Crystal; Symmetry; Case; Functional; Remark; Result
junction between In0.3125Al0.6875As0.25P0.75 and GaAsP (P content 18.75%), (110) orientation, at the in-plane lattice constant of GaAs; -; -; HSE06+SOC; -; "conduction band offset (GaAs0.8125P0.1875 relative to In0.3125Al0.6875As0.25P0.75) -0.011 eV; valence band offset (In0.3125Al0.6875As0.25P0.75 relative to GaAs0.8125P0.1875) -0.634 eV; calculated bandgap of In0.3125Al0.6875As0.25P0.75 2.077 eV; calculated bandgap of GaAs0.8125P0.1875 1.433 eV"
Ti5MoGa2H2; P4/mmm; (201) surface; DFT (r2SCAN); -; specific surface energy 1.85 J m-2
amorphous Y0.5Zr0.5O1.75; -; -; r²SCAN+rVV10; a learned potential made the glass; "Cahill–Pohl κ_min at 300 K 1.0 W/(m K); Cahill-Pohl lower limit to the thermal conductivity at high T 1.2 W/(m K); longitudinal wave velocity 5.89 km/s; transverse acoustic velocity 3.02 km/s"
Mg3Rh2Cu; Cmmm; -; DFT (r2SCAN); -; average volume per atom 14.8 Å3/atom
CrPuO3; Pnma; -; r²SCAN+U; -; "B/G 2.02; longitudinal wave speed cL 5.71 km/s; S-wave velocity VS 3.12 km/s; mean sound velocity vm 3.48 km/s; Debye temperature TD 459 K; κph,min 1.3 W/(m K)"
Ti10PdSb5; I422; -; DFT (r2SCAN); -; compression modulus 131 GPa
sodium metaaluminate; P41212; -; DFT (r2SCAN); -; "mean phonon frequency ⟨ω⟩ for Na atoms 200 1/cm; mean phonon frequency ⟨ω⟩ for Al atoms 488 1/cm; mean phonon frequency ⟨ω⟩ for O atoms 470 1/cm"
Sc0.8Si0.2O1.6/1L WS2 interface; -; -; r²SCAN with hybrid band edges; "a learned potential made the glass; this method failed its lab check"; "conduction band offset (Sc0.8Si0.2O1.6 relative to WS2) 2.26 eV; valence band offset (WS2 relative to Sc0.8Si0.2O1.6) 2.135 eV"
SrVMoO6; P1; 300 K; r²SCAN+U; -; "phononic part of the thermal conductivity 3.1 W/(m K); isotopically pure lattice thermal conductivity 3.1 W/(m K); polycrystalline lattice thermal conductivity (100 nm grain size) 2.5 W/(m K); lattice contribution to the thermal diffusivity 1.3 mm²/s; isochoric volumetric heat capacity 2.30 MJ/(m³ K); specific-heat-weighted anharmonic phonon linewidth in percent of frequency 3.6"
BaHfF6; R-3m; -; hybrid DFT (HSE06); -; "calculated lowest direct bandgap 9.30 eV; calculated energy gap including spin-orbit interaction 9.30 eV; calculated smallest direct gap including spin–orbit coupling (SOC) 9.30 eV"
LiLa2VO6; P-1; -; DFT (r2SCAN); -; "rms displacement of Li along the a axis at 298 K 0.112 Å; rms displacement of Li along the b axis at 298 K 0.112 Å; rms thermal displacement of Li atoms parallel to c at 298 K 0.108 Å; rms displacement of La along the a axis at 298 K 0.073 Å; rms displacement of La along the b axis at 298 K 0.073 Å; rms thermal displacement of La atoms parallel to c at 298 K 0.073 Å"
HgGeF5; P-1; -; r²SCAN+rVV10; -; "energy above the ground-state hull 0.0 meV per atom; atomization energy per atom 3.62 eV atom⁻¹; mass per unit volume 6.02 g/cm³; heat of formation with spin-orbit effects included -2.287 eV atom⁻¹"
MgIrIn2; Cmcm; -; DFT (r2SCAN); -; compression modulus 93 GPa
BiFe2ScO6; R3; 300 K; r²SCAN+U; -; "median mean free path of heat carriers 60 nm; thermal-conductivity-weighted median phonon group velocity 3.0 km/s; thermal-conductivity-weighted median phonon lifetime 21 ps"
Mn2RuSn; I-4m2; -; DFT (r2SCAN); -; compression modulus 135 GPa
NaMgSb; P4/nmm; +2% uniaxial strain along [110]; DFT (LDA); -; "directionally averaged hole effective mass (harmonic mean) 0.388 m_0; elastic strain energy 0.924 meV per atom; σ_uniaxial (tensile > 0) 0.658 GPa"